Computed values

Zn3InGaO6 (R3m, #160); r²SCAN; lowest frequency by r2SCAN among the optical phonons at the zone's centre and the waves that double the cell 30 cm⁻¹